Computed values

crystal	symmetry	system	method	result
SrAl$_{2}$S$_{4}$ (strontium thioaluminate)	Cccm	at 600 K	DFT-r2SCAN	median speed (heat carriers along the best direction) 3.0 km/s; median lifetime (heat carriers along the best direction) 1.8 ps
SrNb$_{4}$O$_{6}$	P4/mmm	at 600 K	DFT-r2SCAN	median speed (heat carriers along the best direction) 2.4 km/s; median lifetime (heat carriers along the best direction) 1.4 ps
Cu2HfTe2Se	C2/m	at 300 K	DFT-r2SCAN	median speed (heat carriers along the best direction) 1.4 km/s; median lifetime (heat carriers along the best direction) 21 ps
SrMn$_{2}$AsP	I4mm	at 600 K	DFT-r2SCAN	median speed (heat carriers along the worst direction) 1.9 km/s; median lifetime (heat carriers along the worst direction) 4.9 ps
MnGe$_{2}$Te$_{4}$	R$\bar{3}$m	at 300 K	r²SCAN+rVV10	median speed (heat carriers along the worst direction) 0.72 km/s; median lifetime (heat carriers along the worst direction) 20 ps
BaAu$_{2}$P$_{4}$	Fddd	at 600 K	DFT-r2SCAN	median speed (heat carriers along the worst direction) 1.2 km/s; median lifetime (heat carriers along the worst direction) 9.1 ps
Ca$_{2}$CuO$_{2}$Cl$_{2}$ (calcium copper oxychloride)	I4/mmm	at 300 K	DFT-r2SCAN	median speed (heat carriers along the worst direction) 1.6 km/s; median lifetime (heat carriers along the worst direction) 1.6 ps
AgMgPt$_{2}$O$_{6}$	Cmmm	at 600 K	DFT-r2SCAN	median speed (heat carriers along the worst direction) 2.1 km/s; median lifetime (heat carriers along the worst direction) 5.9 ps
Tm(OH)$_{2}$Cl	Pnma	at 300 K	r²SCAN+rVV10	median speed (heat carriers along the best direction) 2.0 km/s; median lifetime (heat carriers along the best direction) 6.9 ps
SnP$_{2}$Se$_{6}$	R3	at 300 K	r²SCAN+rVV10	median speed (heat carriers along the worst direction) 1.1 km/s; median lifetime (heat carriers along the worst direction) 28 ps
MgO (magnesium oxide)	Ibam	at 300 K	DFT-r2SCAN	median speed (heat carriers along the worst direction) 3.7 km/s; median lifetime (heat carriers along the worst direction) 27 ps
O3-NaRhO$_{2}$	-	at 300 K	DFT-r2SCAN	median speed (heat carriers along the worst direction) 2.2 km/s; median lifetime (heat carriers along the worst direction) 25 ps
USb$_{2}$O$_{6}$	C2/m	at 300 K	r²SCAN+rVV10	median speed (heat carriers along the best direction) 2.1 km/s; median lifetime (heat carriers along the best direction) 6.8 ps
Pr$_{4}$O$_{4}$Se$_{3}$	Amm2	at 600 K	DFT-r2SCAN	median speed (heat carriers along the best direction) 1.6 km/s; median lifetime (heat carriers along the best direction) 3.8 ps
olivine magnesium manganese silicate	-	at 600 K	r²SCAN+U	median speed (heat carriers along the worst direction) 2.4 km/s; median lifetime (heat carriers along the worst direction) 3.5 ps
EuH₆IrK	F-43m	T = 300 K	DFT-r2SCAN	median speed (heat carriers) 1.8 km/s
NaMnSb	P4/nmm	at 300 K	DFT-r2SCAN	median speed (heat carriers along the best direction) 1.5 km/s; median lifetime (heat carriers along the best direction) 13 ps
BaLa$_{2}$O$_{4}$	Pnma	at 300 K	DFT-r2SCAN	median speed (heat carriers along the worst direction) 1.8 km/s; median lifetime (heat carriers along the worst direction) 14 ps
gamma-copper molybdate	-	at 600 K	DFT-r2SCAN	median speed (heat carriers along the worst direction) 1.7 km/s; median lifetime (heat carriers along the worst direction) 3.3 ps
MnMo$_{2}$O$_{8}$	P$\bar{1}$	at 300 K	r²SCAN+U+rVV10	median speed (heat carriers along the worst direction) 1.2 km/s; median lifetime (heat carriers along the worst direction) 13 ps
InSbS	Cm	at 600 K	r²SCAN+rVV10	median speed (heat carriers along the best direction) 1.6 km/s; median lifetime (heat carriers along the best direction) 12 ps
MgAuF$_{5}$	P$\bar{1}$	at 300 K	DFT-r2SCAN	median speed (heat carriers along the worst direction) 1.4 km/s; median lifetime (heat carriers along the worst direction) 4.6 ps
ordered Ge$_{0.5}$Si$_{0.5}$O$_{2}$	P3$_{1}$21	at 300 K	DFT-r2SCAN	median speed (heat carriers along the best direction) 2.7 km/s; median lifetime (heat carriers along the best direction) 13 ps
BeO (beryllium oxide)	P6$_{3}$/m	at 300 K	DFT-r2SCAN	median speed (heat carriers along the worst direction) 5.0 km/s; median lifetime (heat carriers along the worst direction) 33 ps
orthorhombic GeS	Pnma	at 600 K	r²SCAN+rVV10	median speed (heat carriers along the best direction) 1.9 km/s; median lifetime (heat carriers along the best direction) 4.4 ps
Sm$_{2}$(CN$_{2}$)$_{3}$	C2/m	at 600 K	DFT-r2SCAN	median speed (heat carriers along the best direction) 2.8 km/s; median lifetime (heat carriers along the best direction) 4.3 ps
Cs$_{2}$Pt$_{3}$S$_{4}$	Fmmm	at 600 K	r²SCAN+rVV10	median speed (heat carriers along the worst direction) 0.86 km/s; median lifetime (heat carriers along the worst direction) 12 ps
TbBi$_{2}$O$_{4}$Cl	P4/mmm	at 600 K	DFT-r2SCAN	median speed (heat carriers along the worst direction) 1.2 km/s; median lifetime (heat carriers along the worst direction) 12 ps
WTeSe	C2/m	at 600 K	r²SCAN+rVV10	median speed (heat carriers along the best direction) 2.2 km/s; median lifetime (heat carriers along the best direction) 10 ps
CuFe$_{2}$(AsO$_{4}$)$_{2}$(OH)$_{2}$	P$\bar{1}$	at 300 K	r²SCAN+U	median speed (heat carriers) 3.1 km/s
KCrV$_{2}$O$_{7}$	P2/c	at 300 K	r²SCAN+U	median speed (heat carriers along the best direction) 2.7 km/s; median lifetime (heat carriers along the best direction) 5.4 ps
NiGeSe$_{3}$	C2/m	at 300 K	r²SCAN+rVV10	median speed (heat carriers along the best direction) 2.5 km/s; median lifetime (heat carriers along the best direction) 13 ps